Simulation summary

At the r²SCAN+rVV10 level, trigonal Al₂GaSe₂S₂ in P3̄m1 shows a cell volume V (Z = 2) of 308.7 Å³.

According to GGA-PBEsol, monoclinic Ge₂ZrSnO₆ in Pm has a cell volume V of 137.0 Å³ and a number of atoms in the cell of 10.

According to SOGGA, tetragonal Ni₂RuW in I4/mmm has a cell volume (8 atoms) of 98.27 Å³ and a volume per atom of 12.28 Å³.

According to HSE06 hybrid DFT, monoclinic AlGaSe₃ in Cc has a unit-cell volume of 511.6 Å³, a number of atoms in the cell of 20 and a volume per atom of 25.58 Å³.

At the r²SCAN+U level, monoclinic Al₈Mn₃O₁₈ in P2/c shows a unit-cell volume of 509.2 Å³ and a number of atoms in the cell of 58.

At the PET-MAD-S 1.6 (machine-learned potential) level, triclinic Al₂GaBN₄ in P1 (remark: doubtful: the cells may differ in a second way, such as a distortion that only some of them made, so their differences needn't come from the stated change) shows a volume of the conventional unit cell of 158.7 Å³ and a number of formula units Z of 2.

At the r²SCAN+U level, monoclinic VBaLiF₆ in C2 shows a unit-cell volume (18 atoms) of 266.9 Å³ and a volume per atom of 14.83 Å³.

At the r2SCAN meta-GGA level, PdNi2 in P-3m1 shows a unit cell volume of 36.82 Å³ and a number of atoms in the cell of 3.

According to GGA-PBEsol, orthorhombic TaVSi₂ in Pmm2 has a conventional cell volume (Z = 1) of 57.11 Å³.

At the r2SCAN meta-GGA level, La5Ir2Ag in I4/mcm shows a unit cell volume of 925.8 Å³ and a number of atoms in the cell of 32.

At the GGA-PBEsol level, tetragonal Ga₈CoY₂ in P4/mmm shows a unit cell volume of 192.6 Å³ and a number of atoms in the cell of 11.

At the HSEsol level, monoclinic La₂BrCl₂ in C2/m shows a conventional cell volume (Z = 4) of 622.6 Å³.

At the MACE-MPA-0 (machine-learned potential) level, rhombohedral Sn₂ZnMgO₆ in R3 shows a cell volume V (hexagonal axes) of 352.5 Å³, a number of atoms in the cell of 30 and a volume per atom of 11.75 Å³.

At the r2SCAN meta-GGA level, monoclinic Be₂B₂O₅ in C2 shows a volume of the unit cell (Z = 2) of 127.8 Å³ and a volume per atom of 7.100 Å³.

At the GGA-PBEsol level, Ca2Pt4AgSb3 in P-4m2 shows a volume of the unit cell (10 atoms) of 215.5 Å³ and a volume per atom of 21.55 Å³.

According to WC, HgS in P63mc has a volume of the conventional unit cell of 208.2 Å³, a number of atoms in the cell of 8 and a volume per atom of 26.03 Å³.